First-principles data

| crystal | symmetry | theory | result |
|---|---|---|---|
| Bi5Sb7 | No. 8 | r2SCAN+rVV10 | density of states at the Fermi energy including spin-orbit interaction 0.03 per eV per atom |
| TaWSeS3 | Pm | r2SCAN+rVV10 | density of states at the Fermi energy including spin-orbit interaction 0.35 per eV per atom |
| Np3Te4 | No. 220 | r2SCAN+rVV10 | density of states at the Fermi energy including spin-orbit interaction 0.56 per eV per atom |
| Sr4Pt2Au | No. 166 | r²SCAN | density of states at the Fermi energy including spin-orbit interaction 0.59 per eV per atom |
| U6Fe16Si7 | No. 225 | r²SCAN | density of states at the Fermi energy including spin-orbit interaction 1.00 per eV per atom |
| Cu2Cr3SbS8 | No. 166 | r²SCAN | density of states at the Fermi energy including spin-orbit interaction 0.019 per eV per atom |
| W2Fe5AlB2 | No. 127 | r²SCAN | density of states at the Fermi energy including spin-orbit interaction 0.34 per eV per atom; binding energy per atom relative to free atoms (SOC included) 5.55 eV/atom |
| Ba4AgAu2 | No. 62 | r²SCAN | density of states at the Fermi energy including spin-orbit interaction 0.62 per eV per atom |
| Sc2PtSi2 | No. 12 | r²SCAN | density of states at the Fermi energy including spin-orbit interaction 0.51 per eV per atom; binding energy per atom relative to free atoms (SOC included) 5.58 eV/atom |
| CaAu3Zn2 | No. 63 | r²SCAN | density of states at the Fermi energy including spin-orbit interaction 0.34 per eV per atom |
| Au2TiAl | No. 225 | r²SCAN | density of states at the Fermi energy including spin-orbit interaction 0.44 per eV per atom |
| NiAuBi3 | No. 11 | r2SCAN+rVV10 | density of states at the Fermi energy including spin-orbit interaction 0.47 per eV per atom |
| Sr2MgIr3Ga4 | P-4m2 | r²SCAN | density of states at the Fermi energy including spin-orbit interaction 0.52 per eV per atom |
| TiFeRuIr | No. 216 | r²SCAN | density of states at the Fermi energy including spin-orbit interaction 0.23 per eV per atom; binding energy per atom relative to free atoms (SOC included) 5.98 eV/atom |
| Ti3TaMn8 | P3m1 | r²SCAN | density of states at the Fermi energy including spin-orbit interaction 0.48 per eV per atom; binding energy per atom relative to free atoms (SOC included) 4.06 eV/atom |
| Sr3Mg4Sn4 | No. 71 | r²SCAN | density of states at the Fermi energy including spin-orbit interaction 0.13 per eV per atom |
| ScMg2Au4Zn | R-3m | r²SCAN | density of states at the Fermi energy including spin-orbit interaction 0.38 per eV per atom |
| Pd5IrSe12 | C2/m | r2SCAN+rVV10 | density of states at the Fermi energy including spin-orbit interaction 0.22 per eV per atom |
| Ba2Rh3AgSn4 | P-4m2 | r²SCAN | density of states at the Fermi energy including spin-orbit interaction 0.65 per eV per atom |
| YbOsO3 | No. 63 | r²SCAN | density of states at the Fermi energy including spin-orbit interaction 1.05 per eV per atom |
| ZrNi4Ir | No. 216 | r²SCAN | density of states at the Fermi energy including spin-orbit interaction 0.59 per eV per atom; binding energy per atom relative to free atoms (SOC included) 5.43 eV/atom |
| AcRhPO | P4/nmm | r²SCAN | density of states at the Fermi energy including spin-orbit interaction 0.30 per eV per atom |
| Tl2RhS3 | P21/m | r²SCAN | density of states at the Fermi energy including spin-orbit interaction 0.37 per eV per atom |
| ZrTi2Au6 | No. 12 | r²SCAN | density of states at the Fermi energy including spin-orbit interaction 0.64 per eV per atom |